{"formula": "monoclinic NaAl(PO₄)F", "sg": "C2/c, #15", "xc": "AFQMC on cohesion (with the RPA's size correction)", "E_coh (AFQMC) [eV per atom]": 5.47, "proportion of the cohesion energy arising from correlation effects [%]": 32}
{"formula": "PbAlO(BO3)", "sg": "Pnma", "xc": "B3LYP", "calculated energy band gap [eV]": 4.71}
{"formula": "monoclinic BiIn₃S₆", "sg": "P2₁/m, #11", "case": "conduction-band electrons", "xc": "r2SCAN+SOC", "thermopower at 600 K for a doping level of 1e+18 cm⁻³ [uV/K]": -623, "thermopower at 600 K for a doping level of 1e+19 cm⁻³ [uV/K]": -425, "thermopower at 600 K for a doping level of 1e+20 cm⁻³ [uV/K]": -228, "thermopower at 600 K for a doping level of 1e+21 cm⁻³ [uV/K]": -63}
{"formula": "tetragonal Cs₃Ag₂Cl₂F₅", "sg": "I4/mmm, #139", "xc": "HSE06", "calculated energy band gap [eV]": 0.23}